Calculated properties

Calculations on MgFe2Al2HfV2O12 (space group P1) with r2SCAN+U yield a shear modulus of 89 GPa and a Young's modulus of 233 GPa.

Calculations on K6MgS4 (space group P63mc) with r2SCAN+rVV10 yield a nearest neighbours (Mg–S) of 2.48 Å and a nearest neighbours (K–S) of 3.11 Å.

Calculations on the (10-10) surface plane of TiPtGa (space group P63/mmc) (PtGa-terminated, with 2 Ti beneath) with DFT-r2SCAN yield a work function of 5.10 eV.

With DFT-HSE06, we obtain for AgAlI4 (space group I-4) a theoretical least direct gap of 4.11 eV, a theoretical band gap with spin-orbit coupling of 3.78 eV and a theoretical least direct gap with spin-orbit coupling of 3.78 eV.

With DFT-r2SCAN, we obtain for Mn2GeSe4 (space group I-42m) (remark: doubtful: it relaxed to a cell whose proportions differ from the given one's by over 8%) a hole mass (harmonic mean over directions) of 1.892 m_e, a shear modulus (Hill average) of 13.40 GPa, a Young's modulus (Hill average) of 35.18 GPa, a largest spin moment on one atom of 4.350 μB and an orbital moment of the most magnetic element of 0.007 μB.

Calculations on the (100) surface plane of CrFeCo2 (space group I-4m2) (d_slab = 3.5 Å) with DFT-r2SCAN yield a work function of 4.12 eV.

With DFT-r2SCAN, we obtain for a neutral Va_S center in zinc-blende magnesium monosulfide (S-rich conditions) a unrelaxed formation energy of 5.06 eV and a change of net moment of 0.0 μB.

With r2SCAN+U, we obtain for BaFe(PO4)(OH) (space group P212121) an electron mass (along b) of 40 m_e.

Calculations on PbTiF6 (space group Fm-3m) (on the lattice of CaTiF6) with DFT (LDA) (remark: without LO-TO splitting) yield a highest zone-center phonon of 758 cm⁻¹.

Calculations on C_O–Ti_Zr in monoclinic zirconium(IV) oxide (space group P21/c) with DFT-r2SCAN (remark: the host may rearrange around C_O–Ti_Zr(+6); C_O–Ti_Zr(+6) may not be converged; C_O(+6) may not be converged) yield a binding energy (positive if they attract) (C_O(+6) + Ti_Zr(0) → C_O–Ti_Zr(+6)) of 0.70 eV.

With GW (G0W0 from r2SCAN), we obtain for C40 chromium disilicide a theoretical least direct gap of 0.75 eV, a quasiparticle weight at valence top of 0.71 and a quasiparticle weight at conduction bottom of 0.71. In the lab, CrSi2 (P6222) shows a smallest direct gap of 0.67 eV (optical absorption).

Calculations on Tb(OH)2Br (space group P21/m) with r2SCAN+rVV10 yield an electron effective mass of 0.98 electron masses.